First-principles data

At the r2SCAN+rVV10 level, K3NbO2S2 [Fmm2] shows a mean atomic volume of 24.7 Å³ per atom.